{"formula": "Sb4Te10W3Zr3", "sg": "R3m", "case": "carriers: electrons", "xc": "HSE06", "min[E_CB2(k) − E_CB1(k)] for k near the CBM (HSE06, up to 5 eV) [eV]": 0.08, "HSE06 limited electron DOS mass [m0]": 0.85}
{"formula": "BaO7Te3", "sg": "P21/c", "xc": "HSE06", "min[E_CB2(k) − E_CB1(k)] for k near the CBM (HSE06, up to 5 eV) [eV]": 0.00, "heavier-carrier mean m* from HSE06 [m0]": 14.59, "HSE06 mean carrier mass ratio ⟨m*⟩_heavier/⟨m*⟩_lighter": 5.41}
{"formula": "In2Te8Zn5", "sg": "I-4m2", "xc": "HSE06", "min[E_CB2(k) − E_CB1(k)] for k near the CBM (HSE06, up to 5 eV) [eV]": 0.02}